First-principles data

| crystal | symmetry | functional | result |
|---|---|---|---|
| Cr$_2$Se$_4$Zn | Fd-3m, cubic | LAK | volume of the conventional unit cell (56 atoms) 1225 Å³ |
| Co5NiAl2 | Amm2 | DFT-PBEsol | conventional cell volume (16 atoms) 175.0 Å³ |
| F$_3$H$_2$K | P3$_1$21, trigonal | r2SCAN+rVV10 | volume of the unit cell (18 atoms) 258.3 Å³ |
| Si$_7$Sn | R3m, rhombohedral | MACE-MPA-0 (machine-learned potential) | unit cell volume (hexagonal axes) 532.9 Å³; number of atoms in the cell 24 |
| Al$_2$P | P-3m1, trigonal | PET-OMat-S (machine-learned potential) | unit-cell volume (Z = 2) 102.8 Å³ |
| LaBi2TaO7 | Imma | DFT-r2SCAN | unit cell volume (Z = 4) 658.7 Å³ |
| As$_2$Bi$_2$GaIn$_3$ | P-4m2, tetragonal | DFT-PBE | conventional cell volume 264.8 Å³; number of atoms in the cell 8; volume per atom 33.10 Å³ |
| ZrSbSe4 | C2/m | r2SCAN+rVV10 | unit cell volume (Z = 2) 321.4 Å³ |
| C$_3$NiTa$_4$ | P6$_3$/mmc, hexagonal | DFT-PBE | volume of the unit cell (Z = 2) 198.2 Å³ |
| GeO$_4$Si | F-43m, cubic | PBEsol+U | unit cell volume 451.9 Å³; number of formula units Z 4; volume per atom 18.83 Å³ |
| HNSc$_2$ | R-3m, rhombohedral | DFT-r2SCAN | conventional cell volume (hexagonal axes) 140.2 Å³; number of atoms in the cell 12 |
| ZrMoGe | P-62m | DFT-r2SCAN | cell volume 157.7 Å³; number of formula units Z 3 |